DFT results

* LaSbAs in No. 187: r2SCAN+D3(BJ) volume of the conventional unit cell (3 atoms) 81.48 Å³
* SrCaSn6 in No. 166: PBEsol unit cell volume (hexagonal axes) 1300 Å³, number of formula units Z 6, volume per atom 27.07 Å³
* Ca3MgC6 in Pm: PBEsol unit cell volume 154.5 Å³, number of formula units Z 1
* TmNiGe in No. 194: SevenNet-l3i5 (machine-learned potential) unit cell volume 106.7 Å³, number of formula units Z 2
* Cr5O8 in No. 2: r²SCAN cell volume 126.1 Å³, number of atoms in the cell 13, volume per atom 9.700 Å³
* Fe8Ni in No. 139: r²SCAN unit-cell volume (Z = 2) 209.1 Å³, volume per atom 11.62 Å³
* Pb3CdBi in No. 11: HSE06 cell volume V (10 atoms) 302.6 Å³
* C13H18O6 in No. 5: r2SCAN+rVV10 volume of the unit cell 1258 Å³, number of formula units Z 4
* Ti5Si2N3 in Immm: PBEsol cell volume (Z = 2) 237.0 Å³
* Os2FeSi in No. 225: r²SCAN cell volume 206.4 Å³, number of formula units Z 4
* ordered AlP0.6As0.4 in No. 119: PBEsol+D3(BJ) cell volume V (20 atoms) 423.5 Å³
* Ga4AlAs4Sb in No. 8: PET-OMAD-S (machine-learned potential) volume of the conventional unit cell 476.9 Å³, number of formula units Z 2
* Nb2Co4Pt3 in P-3m1: LDA (remark: doubtful) unit-cell volume 117.4 Å³, number of atoms in the cell 9
* CeNiGe3 in No. 42: r²SCAN (remark: doubtful) volume of the unit cell (20 atoms) 367.7 Å³
* FePO4 in No. 20: r2SCAN+U conventional cell volume (24 atoms) 370.8 Å³, volume per atom 15.45 Å³
* ZrS2 in P-3m1: LDA cell volume V 62.18 Å³, number of atoms in the cell 3, volume per atom 20.73 Å³
* SrNbAsS6 in No. 149: SevenNet-0 (machine-learned potential) unit cell volume 224.2 Å³, number of atoms in the cell 9
* La2LuScO6 in P21/c: PBEsol unit cell volume (Z = 2) 274.3 Å³
* CsCuTiSe3 in No. 11: r2SCAN+rVV10 unit-cell volume 304.4 Å³, number of formula units Z 2
* Mg3As2 in C2/m: PET-OMAD-S (machine-learned potential) cell volume (10 atoms) 209.8 Å³
* HfTaSeTe3 in No. 1: optB88-vdW unit cell volume 172.6 Å³, number of atoms in the cell 6
* SiO2 in No. 40: HSE06 unit cell volume 372.5 Å³, number of atoms in the cell 24, volume per atom 15.52 Å³
* Ag5AuZn4 in No. 5: PBEsol cell volume 310.2 Å³, number of formula units Z 2
* CdSe in P4/nmm: HSEsol volume of the unit cell (Z = 2) 99.48 Å³